DFT results

Within MS-B86bl, ordered AgIn0.5Ga0.5O2 (P-3m1, No. 164) is found to have a conventional cell volume (8 atoms) of 109.6 Å³.
Within HSE, TaNb2O6 (tantalum niobium oxide) (P42/mnm, No. 136) is found to have a conventional cell volume (Z = 2) of 213.1 Å³ and a volume per atom of 11.84 Å³.
Within HSE, ScOs2Ge2 (scandium osmium germanide) (I4/mmm, No. 139) is found to have a conventional cell volume (10 atoms) of 169.5 Å³.
MgTi2B6 (magnesium titanium boride) (P6/mmm, No. 191) was studied in r²SCAN, where its conventional cell volume equals 79.92 Å³ and its number of formula units Z equals 1.